## RbK2OsO4 (I-4m2)
MACE-MPA-0+D3(BJ) (machine-learned potential) results
unit-cell volume: 290.1 Å³
number of formula units Z: 2

## TlInSeS (R3m)
r²SCAN+rVV10 results
unit-cell volume (hexagonal axes, Z = 3): 302.6 Å³

## Rb2CuNiF6 (C2)
r²SCAN+U results
unit-cell volume (40 atoms): 550.8 Å³
volume per atom: 13.77 Å³

## LaMoN3 (Cmcm)
r2SCAN results
unit-cell volume (Z = 4): 304.6 Å³

## CsLiZnTe2 (I-4m2)
PBEsol results
unit-cell volume: 300.8 Å³
number of formula units Z: 2

## CsRb₄AuAs₂ (R-3m)
r²SCAN+rVV10 results
unit-cell volume (hexagonal axes, Z = 3): 849.8 Å³

## cubic gallium antimonide
PBE results
unit-cell volume (Z = 4): 239.9 Å³

## Ba₂Au₁₇ (R-3m)
r2SCAN results
unit-cell volume (hexagonal axes): 1163 Å³
number of formula units Z: 3

## Sc₃RhZn₂ (P4/mmm)
PBEsol results
unit-cell volume (Z = 1): 104.3 Å³

## InAlSe2 (P4/mmm)
PBEsol results
unit-cell volume (4 atoms): 89.43 Å³
volume per atom: 22.36 Å³

## TaIrGe (P-42m)
r2SCAN results
unit-cell volume (Z = 4): 219.2 Å³

## C2H4N2Se2 (P21/c)
r²SCAN+D3(BJ) results
unit-cell volume: 269.1 Å³
number of formula units Z: 2

## ScPS2 (C2/c)
PBEsol results
unit-cell volume (16 atoms): 303.3 Å³
volume per atom: 18.96 Å³

## BaSrTe₂ (R3m)
r2SCAN results
unit-cell volume (hexagonal axes): 490.8 Å³
number of atoms in the cell: 12

## SrSO4 (I41/a)
r2SCAN results
unit-cell volume: 306.5 Å³
number of atoms in the cell: 24

## B₃Bi₃N₈ (P-6)
PBEsol results
unit-cell volume: 161.2 Å³
number of formula units Z: 1

## Ni₄Zn₄As₄H (Cm)
r2SCAN results
unit-cell volume (Z = 2): 358.5 Å³

## Zr₃Fe₄Sn₄ (Pnma)
r2SCAN results
unit-cell volume (Z = 4): 795.5 Å³

## Bi2(SO4)3 (C2/c)
r2SCAN results
unit-cell volume (68 atoms): 1029 Å³
volume per atom: 15.13 Å³

## Ta₅Ru (Cmmm)
SevenNet-0 (machine-learned potential) results
unit-cell volume (Z = 2): 209.5 Å³

## wolframite-type nickel molybdate
PET-OMat-S (machine-learned potential) results
remark: not the ground state
unit-cell volume (Z = 2): 131.3 Å³

## RbH2SI (Pmma)
r²SCAN+SOC results
unit-cell volume (10 atoms): 332.8 Å³

## Ba2Zn (I4/mmm)
vdW-DF3-opt2 results
unit-cell volume: 246.1 Å³
number of formula units Z: 2
volume per atom: 41.01 Å³

## Li₂SrS₂ (P-3m1)
r2SCAN results
unit-cell volume: 101.9 Å³
number of atoms in the cell: 5